DFT results

AlF3 in Cmmm was studied in DFT-r2SCAN, where its splitting of the top two valence bands equals 0.07 eV. Bi2FO4Y in P4/mmm was studied in DFT-r2SCAN, where its splitting of the top two valence bands equals 0.47 eV. Within r2SCAN+rVV10, C6H24N4O8 in P-1 is found to have a splitting of the top two valence bands of 0.95 eV. GaO6SbSn in P-31c was studied in DFT-r2SCAN, where its splitting of the top two valence bands equals 0.00 eV. Within DFT-r2SCAN, BeNa2S4Si in I-4 is found to have a splitting of the top two valence bands of 0.31 eV. Within r2SCAN+rVV10, Pr2Rb3Se6Sm in C2/m is found to have a splitting of the top two valence bands of 0.00 eV. CaMoO6RaSr in F-43m was studied in DFT-r2SCAN, where its splitting of the top two valence bands equals 0.00 eV. Within r2SCAN+rVV10, AsCaSbSrZn in Cmc21 is found to have a splitting of the top two valence bands of 0.03 eV. Within r2SCAN+rVV10, C14H14CdCl2N2O in P-1 is found to have a splitting of the top two valence bands of 0.38 eV. Hg2Se4Sn in I-4 was studied in r2SCAN+rVV10, where its splitting of the top two valence bands equals 0.00 eV. Within DFT-r2SCAN, Cu2HgO4 in I41/amd is found to have a splitting of the top two valence bands of 0.00 eV. C13H9AlBCl6N in P-1 was studied in r2SCAN+rVV10, where its splitting of the top two valence bands equals 0.13 eV. Within r2SCAN+rVV10, BBr3 in P63/m is found to have a splitting of the top two valence bands of 0.00 eV. Within r2SCAN+rVV10, HoRb2Se4Tm in P2/m is found to have a splitting of the top two valence bands of 0.00 eV. YNbRh2Bi2 in Pmn21 was studied in DFT-r2SCAN, where its splitting of the top two valence bands equals 0.12 eV. Within r2SCAN+rVV10, AlGaSSe in P3m1 is found to have a splitting of the top two valence bands of 0.53 eV. Within r2SCAN+rVV10, As2F8Pd in C2/m is found to have a splitting of the top two valence bands of 0.41 eV. Within DFT-r2SCAN, BrCa2CuO2 in R-3m is found to have a splitting of the top two valence bands of 0.01 eV. Within DFT-r2SCAN, Ba4Bi3NaO12 in Im-3m is found to have a splitting of the top two valence bands of 0.00 eV. rutile-type O2Zr was studied in DFT-r2SCAN, where its splitting of the top two valence bands equals 0.53 eV. H7Na3Si in C2/m was studied in DFT-r2SCAN, where its splitting of the top two valence bands equals 0.77 eV. Within DFT-r2SCAN, Al2AsP in P-4m2 is found to have a splitting of the top two valence bands of 0.00 eV. CuLi3O2 in Ibam was studied in DFT-r2SCAN, where its splitting of the top two valence bands equals 1.26 eV. Within r2SCAN+rVV10, Ga2I3Na in I4/mmm is found to have a splitting of the top two valence bands of 0.18 eV.